{"compound": "Mg6S5Te", "space_group": "Cm, No. 8", "method": "GGA-PBEsol", "unit cell volume [Å³]": 578.0, "number of atoms in the cell": 24}